| Crystal | Theory | Result |
|---|---|---|
| FeSi-type PdGa(100)/cubic ScS(100) | r2SCAN+rVV10 | work of separation per unit area 1.32 J/m²; d_min (film–substrate) 2.52 Å; contact potential difference 1.79 eV |
| cubic BeSe(110)/hexagonal ZnO(11-20) | r2SCAN+rVV10 | work of separation per unit area 0.890 J/m²; d_min (film–substrate) 1.50 Å; interface dipole 0.919 eV |